L10 PdFe (space group P4/mmm) was studied in DFT (r2SCAN), where its total magnetic moment per formula unit equals 3.44 μB.
CaMgC (space group Pnma) was studied in DFT (r2SCAN), where its total magnetic moment per formula unit equals 0.00 μB.
Within DFT (r2SCAN), bismuth iron oxide (space group R3c) (remark: not the ground state) is found to have a total magnetic moment per formula unit of 4.72 μB.
PdPbSe (space group P213) was studied in DFT (r2SCAN), where its total magnetic moment per formula unit equals 0.00 μB.
BaNiSn3 (space group I4mm) was studied in DFT (PBE), where its total magnetic moment per formula unit equals 0.00 μB.
Pt4Co2Fe3Mn (space group Pmm2) was studied in optB86b-vdW (remark: another spin order may be lower), where its total magnetic moment per formula unit equals 16.73 μB.
BiNb3O10 (space group Fddd) was studied in DFT (r2SCAN), where its total magnetic moment per formula unit equals 0.00 μB.
CuAgF4 (space group P21/c) was studied in DFT (r2SCAN), where its total magnetic moment per formula unit equals 0.00 μB.